According to SCAN, ReMnB₈ (P2/m, No. 10) (with the lattice vectors of MnFeB₈) has a DOS within ~0.2 eV of EF of 0.170 states/eV per atom, a spin polarization around the Fermi energy of -21.96 % and a largest atomic spin magnetic moment of 0.612 μB.

At the r2SCAN+U level, Co₂Ti₃NbP₆O₂₄ (R3, No. 146) shows a hole effective mass along c of 13 m_0.

According to r2SCAN+rVV10, MgS₅Cl₄ (P1, No. 1) has a mean atomic volume of 25.6 Å³/atom.

At the DFT (r2SCAN) level, the BeO (101̄0) surface (P6₃/m, No. 176) (terminated by BeO over Be) shows a surface energy γ of 0.79 J/m^2.